DFT results

r2SCAN run on trigonal SrTaAsO6 in P312 finished: constant-volume heat capacity at 50 K = 30.6 J/(mol K), constant-volume heat capacity at 100 K = 68.4 J/(mol K), constant-volume heat capacity at 200 K = 128.7 J/(mol K), constant-volume heat capacity at 298 K = 165.6 J/(mol K), constant-volume heat capacity at 600 K = 205.2 J/(mol K), constant-volume heat capacity at 1000 K = 216.9 J/(mol K)
a learned potential, quasi-harmonic to first order, at constant pressure, without any electrons' part, on a structure that the potential relaxed and DFT didn't run on hexagonal YTaB4 in P6/mmm finished: constant-pressure heat capacity at 300 K from a machine-learning potential = 99.6 J/(mol K)
PBEsol+DMFT run on orthorhombic W3MoC4 in Cmm2 finished: γel = 3.176 mJ/(mol K²)
r2SCAN run on orthorhombic Sr2Au5Ge3 in Ibam finished: energy above hull (E_hull) = 13 meV atom⁻¹, E_coh per atom = 3.76 eV per atom, electronic DOS g(EF) = 0.34 per eV per atom, bare electronic specific heat coefficient γ = 8.0 mJ/(mol K²), density ρ = 10.5 g cm⁻³, SOC-corrected formation energy = -0.533 eV per atom
PBEsol run on trigonal SrIn2H2 in P-3m1 finished: lowest zone-centre optic mode frequency (negative when imaginary) = 83.59 cm-1, isotropically averaged linear thermal expansion coefficient (TEC) at 300 K = 24.57 ppm/°C, Grüneisen γ(300 K) = 1.594, isobaric heat capacity at 300 K = 98.40 J/(mol K), entropy at 298.15 K = 150.85 J/(mol K)
r2SCAN+U run on tetragonal TiTa2O6 in P4_2/mnm finished: S_vib(50 K) = 12.6 J/(mol K), S_vib(100 K) = 43.2 J/(mol K), S_vib(200 K) = 113.4 J/(mol K), S_vib(298 K) = 175.5 J/(mol K), S_vib(600 K) = 310.5 J/(mol K), S_vib(1000 K) = 420.3 J/(mol K)
r2SCAN+rVV10 run on tetragonal Ba2Pt4BiSb3 in P-4m2 finished: energy above hull (E_hull) = 14 meV atom⁻¹, E_coh per atom = 4.82 eV per atom, electronic DOS g(EF) = 0.47 per eV per atom, bare electronic specific heat coefficient γ = 11.1 mJ/(mol K²), density ρ = 11.07 g cm⁻³, SOC-corrected formation energy = -0.793 eV per atom
r2SCAN+U run on cubic Sr2FeTiO6 in Fm-3m finished: energy above hull (E_hull) = 36 meV atom⁻¹, electronic DOS g(EF) = 0.13 per eV per atom, bare electronic specific heat coefficient γ = 3.0 mJ/(mol K²), density ρ = 5.31 g cm⁻³